| Crystal | Space group | Theory | Result |
|---|---|---|---|
| BaCeMoN4 | P21/m | DFT (r2SCAN) | Mo–N nearest-neighbor distance 1.80 Å; Ce–N nearest-neighbor distance 2.32 Å; Ba–N nearest-neighbor distance 2.67 Å |
| YNiPd | Imma, No. 74 | DFT (r2SCAN) | shortest Ni–Ni distance 2.56 Å; Ni–Pd nearest-neighbor distance 2.61 Å; Y–Ni nearest-neighbor distance 2.98 Å |
| Dy2MgGe2 | P4/mbm | DFT (r2SCAN) | shortest Ge–Ge distance 2.51 Å; Mg–Ge nearest-neighbor distance 2.87 Å; Dy–Ge nearest-neighbor distance 2.94 Å |
| MgPdAu4 | C2/m, No. 12 | DFT (r2SCAN) | Mg–Au nearest-neighbor distance 2.86 Å; Pd–Au nearest-neighbor distance 2.86 Å |
| ordered LiBa0.5Sr0.5As0.5P0.5 | P3m1, No. 156 | DFT (r2SCAN) | Li–As nearest-neighbor distance 2.60 Å; Li–P nearest-neighbor distance 2.60 Å; Li–Sr nearest-neighbor distance 3.21 Å; Ba–P nearest-neighbor distance 3.41 Å |
| Sr3Hf2VO9 | C2/m | r2SCAN+U | V–O nearest-neighbor distance 1.85 Å; Hf–O nearest-neighbor distance 2.04 Å; Sr–O nearest-neighbor distance 2.68 Å |
| Rb2CdGeBr6 | R-3 | r2SCAN+rVV10 | Cd–Br nearest-neighbor distance 2.75 Å; Ge–Br nearest-neighbor distance 2.76 Å; Rb–Br nearest-neighbor distance 3.44 Å |
| WNi5Ir6 | Immm, No. 71 | DFT (r2SCAN) | Ni–Ir nearest-neighbor distance 2.57 Å; W–Ir nearest-neighbor distance 2.63 Å |